Simulation summary

When tetragonal TaRhNiLi (I4̄m2) is calculated with DFT-PBEsol, the electronic density of states near the Fermi level (within about 0.2 eV) is 0.448 states/eV per atom, the mean carrier speed at the Fermi energy is 4.482 10⁵ m/s, the arithmetic mean of the Voigt and Reuss shear moduli is 53.68 GPa, the VRH Young's modulus is 146.7 GPa, the c11 is 206.6 GPa and the c12 is 153.4 GPa. We ran r2SCAN+rVV10 on trigonal BaCa₂Te₃ (P3̄m1) and found that its mean Bader charge on barium atoms is 1.38 e, its mean Bader charge on calcium atoms is 1.49 e and its mean Bader charge on tellurium atoms is -1.45 e. When trigonal KSrNpCl₆ (P3̄1c) is calculated with r2SCAN+U, the saturation magnetic polarisation Js is 0.15 T. When tetragonal LaRhN (P4₂/mmc) is calculated with DFT-r2SCAN, the occupation n_5d per La atom is 1.7, the occupied La 5d band center relative to the Fermi level is -2.93 eV, the occupation n_4f per La atom is 0.2, the occupied La 4f band center relative to the Fermi level is -2.26 eV, the occupation n_4d per Rh atom is 7.9 and the occupied Rh 4d band center relative to the Fermi level is -2.71 eV.